DFT results

alpha-titanium [P63/mmc, No. 194], biaxially strained by -1.6% in the (0001) plane
functional: r²SCAN
remark: without LO-TO splitting
highest zone-center phonon: 181 cm-1

KBr2Cl [P4/mmm, No. 123], gap: HSE06, wavelength: 589, thickness: 500
functional: r2SCAN+rVV10 with independent particles and HSE06's gap, at long wavelengths
long-wave refractive index by independent particles: 1.87
long-wave birefringence by independent particles: 0.949